Co-Ta glass (20 at.% Ta, balance Co) was studied in r²SCAN (remark: a learned potential made the glass), where its S$_{vib}$(300 K) equals 3.86 k_B per atom and its zero-point vibrational energy equals 33.6 meV/atom.

Within r2SCAN+rVV10, amorphous C58Si42 at 2.582 g/cm³ (remark: a learned potential made the glass) is found to have a S$_{vib}$(300 K) of 1.25 k_B per atom and a zero-point vibrational energy of 105 meV/atom.

aluminum silicon boron oxynitride glass (Al$_{0.64}$Si$_{0.25}$B$_{0.11}$O$_{0.829}$N$_{0.53}$) was studied in r2SCAN+rVV10 (remark: a learned potential made the glass), where its S$_{vib}$(300 K) equals 1.46 k_B per atom and its zero-point vibrational energy equals 101 meV/atom.

Fe$_{0.69}$Co$_{0.15}$Ta$_{0.1}$Zr$_{0.06}$ glass was studied in r²SCAN (remark: a learned potential made the glass), where its S$_{vib}$(300 K) equals 3.73 k_B per atom and its zero-point vibrational energy equals 34.7 meV/atom.

Within r2SCAN+rVV10, C-B-Si glass (18 at.% B and 18 at.% Si, balance C, density 2.051 g/cm³) (remark: a learned potential made the glass) is found to have a S$_{vib}$(300 K) of 1.094 k_B per atom and a zero-point vibrational energy of 128 meV/atom.

Within r²SCAN, Co$_{0.77}$Si$_{0.13}$P$_{0.1}$ glass (remark: a learned potential made the glass) is found to have a S$_{vib}$(300 K) of 3.27 k_B per atom and a zero-point vibrational energy of 41.8 meV/atom.

Zr$_{0.5}$Mo$_{0.38}$N$_{0.12}$ glass was studied in r²SCAN (remark: a learned potential made the glass; some cells are partly ordered), where its S$_{vib}$(300 K) equals 3.92 k_B per atom and its zero-point vibrational energy equals 35.3 meV/atom.

amorphous La63Zr16Hf12Ti9 oxide was studied in r2SCAN+rVV10 (remark: a learned potential made the glass), where its S$_{vib}$(300 K) equals 2.85 k_B per atom and its zero-point vibrational energy equals 56.5 meV/atom.

C-B-Si glass (10 at.% B and 5 at.% Si, balance C, density 3.046 g/cm³) was studied in r2SCAN+rVV10 (remark: a learned potential made the glass), where its S$_{vib}$(300 K) equals 0.570 k_B per atom and its zero-point vibrational energy equals 156 meV/atom.

Within r2SCAN+rVV10, Se$_{0.47}$S$_{0.34}$Sb$_{0.19}$ glass (remark: a learned potential made the glass) is found to have a S$_{vib}$(300 K) of 4.88 k_B per atom and a zero-point vibrational energy of 28.9 meV/atom.

Al$_{0.53}$La$_{0.47}$O$_{x}$ glass was studied in r2SCAN+rVV10 (remark: a learned potential made the glass), where its S$_{vib}$(300 K) equals 2.41 k_B per atom and its zero-point vibrational energy equals 71.4 meV/atom.

Within r2SCAN+rVV10, Se$_{0.66}$Si$_{0.34}$ glass (remark: a learned potential made the glass) is found to have a S$_{vib}$(300 K) of 4.13 k_B per atom and a zero-point vibrational energy of 40.1 meV/atom.

Within r²SCAN, amorphous Fe69Zr19Sc12 (remark: a learned potential made the glass) is found to have a S$_{vib}$(300 K) of 3.94 k_B per atom and a zero-point vibrational energy of 32.2 meV/atom.

amorphous B61C31N8 at 1.539 g/cm³ was studied in r2SCAN+rVV10 (remark: a learned potential made the glass), where its S$_{vib}$(300 K) equals 1.066 k_B per atom and its zero-point vibrational energy equals 129 meV/atom.

silicon aluminum oxynitride glass (Si$_{0.53}$Al$_{0.47}$O$_{0.938}$N$_{0.551}$) was studied in r2SCAN+rVV10 (remark: a learned potential made the glass), where its S$_{vib}$(300 K) equals 1.46 k_B per atom and its zero-point vibrational energy equals 101 meV/atom.

Within r2SCAN+rVV10, amorphous Zn35In26Si26Hf13 oxide (remark: a learned potential made the glass) is found to have a S$_{vib}$(300 K) of 2.41 k_B per atom and a zero-point vibrational energy of 73.6 meV/atom.

amorphous Hf64Lu30Ti6 oxide was studied in r2SCAN+rVV10 (remark: a learned potential made the glass), where its S$_{vib}$(300 K) equals 2.54 k_B per atom and its zero-point vibrational energy equals 65.3 meV/atom.

Within r2SCAN+rVV10, Al$_{0.7}$Si$_{0.22}$Ti$_{0.08}$O$_{1.65}$ glass (remark: a learned potential made the glass) is found to have a S$_{vib}$(300 K) of 1.62 k_B per atom and a zero-point vibrational energy of 93.1 meV/atom.

Se$_{0.5}$Te$_{0.45}$As$_{0.05}$ glass was studied in r2SCAN+rVV10 (remark: a learned potential made the glass), where its S$_{vib}$(300 K) equals 5.76 k_B per atom and its zero-point vibrational energy equals 20.1 meV/atom.

boron-hydrogen glass (68 at.% B and 32 at.% H, density 1.469 g/cm³) was studied in r2SCAN+rVV10 (remark: a learned potential made the glass), where its S$_{vib}$(300 K) equals 0.775 k_B per atom and its zero-point vibrational energy equals 166 meV/atom.

Within r2SCAN+rVV10, amorphous Si88Zr12 oxynitride with 83% N (remark: a learned potential made the glass) is found to have a S$_{vib}$(300 K) of 1.37 k_B per atom and a zero-point vibrational energy of 106 meV/atom.

Within r2SCAN+rVV10, amorphous Sn67Si25W8 oxide (remark: a learned potential made the glass) is found to have a S$_{vib}$(300 K) of 2.24 k_B per atom and a zero-point vibrational energy of 78.1 meV/atom.

Within r2SCAN+rVV10, amorphous Sb22As20S32Se26 (remark: a learned potential made the glass) is found to have a S$_{vib}$(300 K) of 4.74 k_B per atom and a zero-point vibrational energy of 29.3 meV/atom.

Ge$_{0.44}$Se$_{0.44}$Te$_{0.12}$ glass was studied in r2SCAN+rVV10 (remark: a learned potential made the glass), where its S$_{vib}$(300 K) equals 4.96 k_B per atom and its zero-point vibrational energy equals 25.6 meV/atom.